First-principles data

We ran r2SCAN+U on FeLuNaO₃ [Cmcm] and found that its m*_DOS,h is 27 m_e, its effective density of states in the valence band at 300 K is 3.5e+21 cm⁻³ and its splitting between the top valence band and the next same-spin band is 0.00 eV.

We ran r2SCAN+rVV10 on antimony sulfide [P2₁/m] and found that its m*_DOS,h is 1.2 m_e, its effective density of states in the valence band at 300 K is 3.2e+19 cm⁻³ and its VB1–VB2 splitting is 0.13 eV.

We ran r2SCAN+rVV10 on CuC₄NH₃I [P1̄] and found that its m*_DOS,h is 3.2 m_e, its effective density of states in the valence band at 300 K is 1.4e+20 cm⁻³ and its VB1–VB2 splitting is 0.15 eV.

We ran r2SCAN+rVV10 on InLuI₆ [C2] and found that its m*_DOS,h is 1.7 m_e, its effective density of states in the valence band at 300 K is 5.6e+19 cm⁻³ and its VB1–VB2 splitting is 0.02 eV.

We ran r2SCAN+rVV10 on lead metavanadate [C2/m] and found that its m*_DOS,h is 8.8 m_e, its effective density of states in the valence band at 300 K is 6.5e+20 cm⁻³ and its VB1–VB2 splitting is 0.03 eV.

We ran r2SCAN+rVV10 on C₈H₁₂Ag₂FeN₄O₂S₂ [P2₁/c] and found that its m*_DOS,h is 12 m_e, its effective density of states in the valence band at 300 K is 9.9e+20 cm⁻³ and its VB1–VB2 splitting is 0.00 eV.

When CdBi₂F₁₂ [P1̄] is calculated with r2SCAN+rVV10, the m*_DOS,h is 20 m_e, the effective density of states in the valence band at 300 K is 2.3e+21 cm⁻³ and the VB1–VB2 splitting is 0.00 eV.

When Zn(IO3)(OH) [Cc] is calculated with r2SCAN+rVV10, the m*_DOS,h is 4.4 m_e, the effective density of states in the valence band at 300 K is 2.3e+20 cm⁻³ and the VB1–VB2 splitting is 0.04 eV.

We ran r2SCAN+rVV10 on C₈H₅CuN₂O₂ [P2₁/c] and found that its m*_DOS,h is 16 m_e, its effective density of states in the valence band at 300 K is 1.6e+21 cm⁻³ and its VB1–VB2 splitting is 0.00 eV.

When TiLuO₃I [C2/m] is calculated with r2SCAN+rVV10, the m*_DOS,h is 3.0 m_e, the effective density of states in the valence band at 300 K is 1.3e+20 cm⁻³ and the VB1–VB2 splitting is 0.06 eV.

When ReNaCl₆ [C2/m] is calculated with r2SCAN+rVV10, the m*_DOS,h is 8.0 m_e, the effective density of states in the valence band at 300 K is 5.6e+20 cm⁻³ and the splitting between the top valence band and the next same-spin band is 0.11 eV.

We ran r2SCAN+U+rVV10 on HgTiCl3 [P-1] and found that its m*_DOS,h is 1.2 m_e, its effective density of states in the valence band at 300 K is 3.5e+19 cm⁻³ and its splitting between the top valence band and the next same-spin band is 1.16 eV.

When CrPSe3S [C2/m] is calculated with r2SCAN+rVV10, the m*_DOS,h is 1.6 m_e, the effective density of states in the valence band at 300 K is 4.9e+19 cm⁻³ and the splitting between the top valence band and the next same-spin band is 0.04 eV.